First-principles data

Task: estimate the PET-OMat-S (machine-learned potential) result for ScAl3C3 (space group P63/mmc).
Answer: unit cell volume (Z = 2) 164.1 Å³

Q: What does GGA-PBE give for NbN (space group Fm$\bar{3}$m)?
A: The volume of the conventional unit cell (Z = 4) is 86.44 Å³.

Q: What does r²SCAN give for TaNb$_{6}$Al (space group Pm$\bar{3}$)?
A: The volume of the unit cell is 143.2 Å³ and the number of formula units Z is 1.

Q: What does GGA-PBEsol give for TiSi$_{2}$ (space group I4/mmm)?
A: The volume of the unit cell (Z = 2) is 83.55 Å³ and the volume per atom is 13.92 Å³.

Task: estimate the r²SCAN result for ZnGa (space group Cmcm).
Answer: cell volume V 128.1 Å³, number of atoms in the cell 8 and volume per atom 16.01 Å³

Q: What does PET-OMat-S (machine-learned potential) give for In$_{7}$GaAsSb$_{7}$ (space group R3m)?
A: The cell volume (hexagonal axes) is 1675 Å³ and the number of formula units Z is 3.

Q: What does r²SCAN give for KOH·H$_{2}$O (space group P2$_{1}$/c)?
A: The cell volume is 246.0 Å³ and the number of formula units Z is 4.

Q: What does r²SCAN give for LaPd$_{2}$SnSb (space group P4/nmm)?
A: The unit cell volume is 230.4 Å³ and the number of atoms in the cell is 10.

Task: estimate the r²SCAN result for Ni$_{2}$Zn$_{2}$Ga (space group P$\bar{3}$m1).
Answer: unit-cell volume 67.40 Å³, number of atoms in the cell 5 and volume per atom 13.48 Å³

Task: estimate the r²SCAN result for Ti$_{3}$Au$_{4}$C$_{2}$ (space group P$\bar{3}$m1).
Answer: volume of the conventional unit cell (Z = 1) 129.7 Å³

Task: estimate the r²SCAN result for CdS$_{2}$O$_{7}$ (space group P2$_{1}$2$_{1}$2$_{1}$).
Answer: unit cell volume (Z = 4) 584.8 Å³ and volume per atom 14.62 Å³

Q: What does r²SCAN give for Ta$_{2}$Co$_{3}$Sn (space group P6$_{3}$/mmc)?
A: The unit cell volume (12 atoms) is 167.8 Å³.

Q: What does r²SCAN give for Mg$_{14}$Rh$_{6}$IrCu$_{21}$ (space group P1)?
A: The unit-cell volume (Z = 1) is 607.3 Å³.

Q: What does r²SCAN+D3(BJ) give for MgTiF6 (space group Fm-3m)?
A: The volume of the unit cell (32 atoms) is 451.3 Å³ and the volume per atom is 14.10 Å³.

Task: estimate the r²SCAN result for Sn$_{2}$SSe (space group R$\bar{3}$m).
Answer: unit cell volume (hexagonal axes, 12 atoms) 310.5 Å³

Task: estimate the GGA-PBEsol result for Ni$_{4}$SeTe$_{3}$ (space group R3m).
Answer: cell volume V (hexagonal axes) 502.4 Å³ and number of atoms in the cell 24

Q: What does GGA-PBEsol give for Mn$_{3}$P (space group Cmcm)?
A: The unit cell volume is 176.6 Å³, the number of formula units Z is 4 and the volume per atom is 11.04 Å³.

Task: estimate the GGA-PBEsol result for MgCu2-type YPt$_{2}$.
Answer: cell volume V 438.2 Å³ and number of formula units Z 8

Q: What does GGA-PBE give for TaMnCo$_{2}$As$_{2}$ (space group Pmn2$_{1}$)?
A: The volume of the unit cell (Z = 2) is 163.0 Å³.

Q: What does r²SCAN give for La$_{3}$Pd$_{4}$Ge$_{4}$ (space group Immm)?
A: The cell volume (22 atoms) is 470.6 Å³.

Task: estimate the GFN1-xTB (tight binding) result for 2H-WS2 (space group P63/mmc) (remark: doubtful: it relaxed to a cell whose proportions differ from the given one's by over 8%).
Answer: unit cell volume 102.5 Å³, number of atoms in the cell 6 and volume per atom 17.08 Å³

Q: What does r²SCAN give for beta-BeO?
A: The cell volume is 56.88 Å³ and the number of atoms in the cell is 8.

Q: What does HSE03 give for InGa$_{3}$BSb$_{5}$ (space group R3m)?
A: The unit-cell volume (hexagonal axes) is 839.0 Å³ and the number of atoms in the cell is 30.

Task: estimate the HSE result for Hf$_{2}$RuN$_{3}$ (space group Immm).
Answer: unit cell volume (12 atoms) 132.6 Å³

Q: What does MACE-MPA-0 (machine-learned potential) give for VMo2CrN4 (space group P-6m2)?
A: The volume of the unit cell (Z = 1) is 74.37 Å³.

Q: What does SevenNet-0 (machine-learned potential) give for Mn$_{3}$Fe$_{4}$Ni (space group C2/m) (remark: doubtful: it relaxed to a cell whose proportions differ from the given one's by over 8%)?
A: The cell volume V (Z = 2) is 181.3 Å³.

Q: What does SevenNet-0 (machine-learned potential) give for AuGaO$_{2}$ (space group P6$_{3}$/mmc)?
A: The unit cell volume is 100.5 Å³ and the number of atoms in the cell is 8.

Q: What does rev-vdW-DF2 give for Na$_{2}$CdGe$_{2}$Se$_{6}$ (space group Cc)?
A: The volume of the unit cell (44 atoms) is 1217 Å³.

Task: estimate the r²SCAN+rVV10 result for Pd$_{2}$Se$_{3}$S (space group P2$_{1}$).
Answer: conventional cell volume 254.9 Å³ and number of atoms in the cell 12

Q: What does HSE give for KZrF5 (space group P4/mmm)?
A: The cell volume V is 137.5 Å³ and the number of atoms in the cell is 7.

Q: What does DFT-LDA give for Pt$_{2}$Ge$_{3}$ (space group P6$_{3}$/mmc)?
A: The unit-cell volume (10 atoms) is 175.0 Å³.

Task: estimate the r²SCAN+D4 result for (HNO$_{3}$)$_{2}$(Cl$_{2}$) (space group P2$_{1}$/c).
Answer: cell volume V (Z = 2) 339.8 Å³